DFT results

When cubic calcium fluoride (110) on orthorhombic Ge2ON2(110), coincidence cell 2 is calculated with r²SCAN+rVV10 with HSE06 band edges, the ΔEv (CaF2 relative to Ge2ON2) is -3.47 eV and the ΔEc (CaF2 relative to Ge2ON2) is 1.56 eV.
We ran r²SCAN+rVV10 with HSE06 band edges on orthorhombic lanthanum yttrium oxide (100) on tetragonal AlGaAs2(001) [zincblende (100)] and found that its ΔEv (LaYO3 relative to AlGaAs2) is -3.07 eV.
When triclinic HZO(110) [baddeleyite (110)] on tetragonal NaMgAs(101) is calculated with r²SCAN+rVV10 with HSE06 band edges, the ΔEv (HfZrO4 relative to NaMgAs) is -3.02 eV and the ΔEc (HfZrO4 relative to NaMgAs) is 0.594 eV.
When tetragonal calcium peroxide (001) on monoclinic titanium trisulfide (001) is calculated with r²SCAN+rVV10 with HSE06 band edges, the ΔEv (CaO2 relative to TiS3) is -0.58 eV and the ΔEc (CaO2 relative to TiS3) is 3.44 eV.
When tetragonal barium titanate (100) on cubic cadmium sulfide (110) is calculated with r²SCAN+rVV10 with HSE06 band edges, the ΔEv (BaTiO3 relative to CdS) is -1.43 eV and the ΔEc (BaTiO3 relative to CdS) is -0.26 eV.
When cubic boron nitride (100) on monoclinic hafnium triselenide (001) is calculated with r²SCAN+rVV10 with HSE06 band edges, the ΔEv (BN relative to HfSe3) is -0.87 eV and the ΔEc (BN relative to HfSe3) is 4.10 eV.
We ran r²SCAN+rVV10 with HSE06 band edges on hexagonal zinc oxide (11-20) on orthorhombic indium vanadate (011) and found that its ΔEv (ZnO relative to InVO4) is 1.13 eV and its ΔEc (ZnO relative to InVO4) is -1.00 eV.
We ran r²SCAN+rVV10 with HSE06 band edges on Pnma SrCaGe(100) on R-3c IrF3(10-11) and found that its ΔEv (SrCaGe relative to IrF3) is 1.89 eV and its ΔEc (SrCaGe relative to IrF3) is -0.482 eV.
When tetragonal CdZnTe2(112) [zincblende (110)] on tetragonal zinc tin antimonide (110), coincidence cell 2 is calculated with r²SCAN+rVV10 with dielectric-dependent hybrid r²SCAN band edges (remark: not checked against measurements), the ΔEv (CdZnTe2 relative to ZnSnSb2) is -0.87 eV and the ΔEc (CdZnTe2 relative to ZnSnSb2) is 0.61 eV.
When orthorhombic Si2CN4(100) on tetragonal Cu2ZnSiTe4(110) is calculated with r²SCAN+rVV10 with HSE06 band edges, the ΔEv (Si2CN4 relative to Cu2ZnSiTe4) is -2.18 eV and the ΔEc (Si2CN4 relative to Cu2ZnSiTe4) is 2.71 eV.
We ran r²SCAN+rVV10 with HSE06 band edges on orthorhombic rubidium trisulfide (100) on tetragonal copper gallium sulfide (110) and found that its ΔEv (Rb2S3 relative to CuGaS2) is -0.569 eV and its ΔEc (Rb2S3 relative to CuGaS2) is -0.357 eV.
We ran r²SCAN+rVV10 with HSE06 band edges on orthorhombic lanthanum gallate (001) on tetragonal copper gallium sulfide (110) and found that its ΔEv (LaGaO3 relative to CuGaS2) is -2.66 eV and its ΔEc (LaGaO3 relative to CuGaS2) is 0.657 eV.
When tetragonal hafnium silicate (101) on trigonal MgO2H2(0001) is calculated with r²SCAN+rVV10 with HSE06 band edges, the ΔEv (HfSiO4 relative to MgO2H2) is 1.12 eV and the ΔEc (HfSiO4 relative to MgO2H2) is 1.86 eV.
We ran r²SCAN+rVV10 with HSE06 band edges on hexagonal copper(I) iodide (11-20) on monoclinic lutetium niobate (010) and found that its ΔEv (CuI relative to LuNbO4) is 3.41 eV and its ΔEc (CuI relative to LuNbO4) is 0.799 eV.
When F-43m CuBr(110) on F-43m ZnS(110) is calculated with r²SCAN+rVV10 with HSE06 band edges (remark: not checked against measurements), the ΔEv (CuBr relative to ZnS) is 0.97 eV and the ΔEc (CuBr relative to ZnS) is -0.25 eV.
We ran r²SCAN+rVV10 with HSE06 band edges on P-4m2 Si3Ge(112) [diamond structure (110)] on P-4m2 AlInP2(112) [zincblende (110)] (remark: not checked against measurements) and found that its ΔEv (Si3Ge relative to AlInP2) is 0.73 eV and its ΔEc (Si3Ge relative to AlInP2) is -0.63 eV.
We ran r²SCAN+rVV10 with HSE06 band edges on R-3m KPrO2(0001) on P-3m1 ZrS2(0001) (remark: 4f levels left out) and found that its ΔEv (KPrO2 relative to ZrS2) is 0.69 eV and its ΔEc (KPrO2 relative to ZrS2) is 4.04 eV.
We ran r²SCAN+rVV10 with HSE06 band edges on orthorhombic Ge2ON2(110) on orthorhombic yttrium scandate (110) and found that its ΔEv (Ge2ON2 relative to YScO3) is 0.65 eV and its ΔEc (Ge2ON2 relative to YScO3) is -1.20 eV.
When hexagonal cadmium selenide (10-10) on monoclinic zinc diarsenide (100) is calculated with r²SCAN+rVV10 with HSE06 band edges, the ΔEv (CdSe relative to ZnAs2) is -1.25 eV and the ΔEc (CdSe relative to ZnAs2) is -0.673 eV.
We ran r²SCAN+rVV10 with HSE06 band edges on Fm-3m RbH(100) on Fm-3m MgO(100) and found that its ΔEv (RbH relative to MgO) is 0.78 eV and its ΔEc (RbH relative to MgO) is -2.01 eV.
When P-4m2 AlInP2(001) [zincblende (100)] on R-3m Ba2NF(10-14) is calculated with r²SCAN+rVV10 with HSE06 band edges, the ΔEv (AlInP2 relative to Ba2NF) is 0.490 eV and the ΔEc (AlInP2 relative to Ba2NF) is 0.838 eV.
We ran r²SCAN+rVV10 with HSE06 band edges on orthorhombic Bi2Al4O9(010) on cubic boron nitride (110) and found that its ΔEv (Bi2Al4O9 relative to BN) is -0.42 eV and its ΔEc (Bi2Al4O9 relative to BN) is -2.35 eV.
We ran r²SCAN+rVV10 with HSE06 band edges on trigonal CaZn2As2(0001) on tetragonal zirconia(101) and found that its ΔEv (CaZn2As2 relative to ZrO2) is 4.04 eV and its ΔEc (CaZn2As2 relative to ZrO2) is -0.436 eV.
When tetragonal lanthanum fluorosulfide (001) on trigonal lanthanum oxysulfide (01-11) is calculated with r²SCAN+rVV10 with HSE06 band edges, the ΔEv (LaSF relative to La2O2S) is 0.0677 eV and the ΔEc (LaSF relative to La2O2S) is -1.66 eV.